Simulation summary

Compound, Space group, Case, Theory, Remark, Result
Mg6GeO8, Fm-3m, holes, HSE06 + SOC, -, "S (300 K, doping 1e+18 cm⁻³) 784 μV/K; S (300 K, doping 1e+19 cm⁻³) 586 μV/K; S (300 K, doping 1e+20 cm⁻³) 389 μV/K; S (300 K, doping 1e+21 cm⁻³) 197 μV/K"
Ca3Al2O6, I4/mmm, electrons, HSE06 + SOC, -, "S (300 K, doping 1e+18 cm⁻³) -429 μV/K; S (300 K, doping 1e+19 cm⁻³) -238 μV/K; S (300 K, doping 1e+20 cm⁻³) -96 μV/K; S (300 K, doping 1e+21 cm⁻³) -43 μV/K"
Rb2S3, Cmc21, holes, r2SCAN + SOC, -, "S (300 K, doping 1e+18 cm⁻³) 697 μV/K; S (300 K, doping 1e+19 cm⁻³) 498 μV/K; S (300 K, doping 1e+20 cm⁻³) 301 μV/K; S (300 K, doping 1e+21 cm⁻³) 110 μV/K"
cubic double perovskite Ba2BiSbO6, -, electrons, r2SCAN + SOC, -, "S (300 K, doping 1e+18 cm⁻³) -483 μV/K; S (300 K, doping 1e+19 cm⁻³) -288 μV/K; S (300 K, doping 1e+20 cm⁻³) -118 μV/K; S (300 K, doping 1e+21 cm⁻³) -35 μV/K"
Ag2AlBO4, I-4, holes, r2SCAN + SOC, "The undoped crystal's own electrons and holes change the coefficient by 10 μV/K or more up to 10¹⁸ per cm³ at 900 K, and the second set's often at heavier doping and lower temperature too. Those values hang on the gap, and on giving electrons and holes the same relaxation time. r2SCAN usually makes a gap too narrow. HSE06 gives these bands a gap of 2.44 eV; The holes are so heavy that they may hop rather than move in bands, which the calculation assumes", "S (300 K, doping 1e+18 cm⁻³) 828 μV/K; S (300 K, doping 1e+19 cm⁻³) 629 μV/K; S (300 K, doping 1e+20 cm⁻³) 431 μV/K; S (300 K, doping 1e+21 cm⁻³) 232 μV/K"
SrCa(CO3)2, Pmc21, holes, HSE06 + SOC, -, "S (300 K, doping 1e+18 cm⁻³) 736 μV/K; S (300 K, doping 1e+19 cm⁻³) 538 μV/K; S (300 K, doping 1e+20 cm⁻³) 340 μV/K; S (300 K, doping 1e+21 cm⁻³) 150 μV/K"
CuPN2, I-42d, electrons, HSE06 + SOC, -, "S (300 K, doping 1e+18 cm⁻³) -374 μV/K; S (300 K, doping 1e+19 cm⁻³) -186 μV/K; S (300 K, doping 1e+20 cm⁻³) -55 μV/K"
ABW-type RbAlSiO4, -, holes, r2SCAN + SOC, -, "S (300 K, doping 1e+18 cm⁻³) 698 μV/K; S (300 K, doping 1e+19 cm⁻³) 500 μV/K; S (300 K, doping 1e+20 cm⁻³) 304 μV/K; S (300 K, doping 1e+21 cm⁻³) 130 μV/K"
zircon-type HoVO4, -, electrons, HSE06, -, "S (300 K, doping 1e+18 cm⁻³) -508 μV/K; S (300 K, doping 1e+19 cm⁻³) -312 μV/K; S (300 K, doping 1e+20 cm⁻³) -134 μV/K; S (300 K, doping 1e+21 cm⁻³) -35 μV/K"
ZnGa2Te4, P-42m, holes, HSE06 + SOC, -, "S (300 K, doping 1e+18 cm⁻³) 457 μV/K; S (300 K, doping 1e+19 cm⁻³) 273 μV/K; S (300 K, doping 1e+20 cm⁻³) 123 μV/K; S (300 K, doping 1e+21 cm⁻³) 37 μV/K"
BeSiP2, I-42d, electrons, HSE06 + SOC, -, "S (300 K, doping 1e+18 cm⁻³) -492 μV/K; S (300 K, doping 1e+19 cm⁻³) -295 μV/K; S (300 K, doping 1e+20 cm⁻³) -118 μV/K; S (300 K, doping 1e+21 cm⁻³) -34 μV/K"
Zn2SiS4, I-42m, holes, HSE06 + SOC, -, "S (300 K, doping 1e+18 cm⁻³) 548 μV/K; S (300 K, doping 1e+19 cm⁻³) 353 μV/K; S (300 K, doping 1e+20 cm⁻³) 186 μV/K; S (300 K, doping 1e+21 cm⁻³) 106 μV/K"
Y4N2Te2S, C2/m, electrons, r2SCAN + SOC, "The undoped crystal's own electrons and holes change the coefficient by 10 μV/K or more up to 10¹⁸ per cm³ at 900 K, and the second set's often at heavier doping and lower temperature too. Those values hang on the gap, and on giving electrons and holes the same relaxation time. r2SCAN usually makes a gap too narrow. HSE06 gives these bands a gap of 1.51 eV", "S (300 K, doping 1e+18 cm⁻³) -553 μV/K; S (300 K, doping 1e+19 cm⁻³) -357 μV/K; S (300 K, doping 1e+20 cm⁻³) -173 μV/K; S (300 K, doping 1e+21 cm⁻³) -35 μV/K"
SiTe, Cmc21, holes, r2SCAN + SOC, "The undoped crystal's own electrons and holes change the coefficient by 10 μV/K or more up to 10¹⁸ per cm³ at 600 K and up to 10¹⁹ at 900 K, and the second set's often at heavier doping and lower temperature too. Those values, of which some even have their sign reversed, hang on the gap, and on giving electrons and holes the same relaxation time. r2SCAN usually makes a gap too narrow. HSE06 gives these bands a gap of 0.91 eV", "S (300 K, doping 1e+18 cm⁻³) 563 μV/K; S (300 K, doping 1e+19 cm⁻³) 369 μV/K; S (300 K, doping 1e+20 cm⁻³) 199 μV/K; S (300 K, doping 1e+21 cm⁻³) 71 μV/K"
BaGeTeO6, P-6c2, holes, HSE06 + SOC, -, "S (300 K, doping 1e+18 cm⁻³) 652 μV/K; S (300 K, doping 1e+19 cm⁻³) 455 μV/K; S (300 K, doping 1e+20 cm⁻³) 266 μV/K; S (300 K, doping 1e+21 cm⁻³) 122 μV/K"
Ca3PN, Pm-3m, electrons, r2SCAN + SOC, -, "S (300 K, doping 1e+18 cm⁻³) -443 μV/K; S (300 K, doping 1e+19 cm⁻³) -250 μV/K; S (300 K, doping 1e+20 cm⁻³) -90 μV/K; S (300 K, doping 1e+21 cm⁻³) -24 μV/K"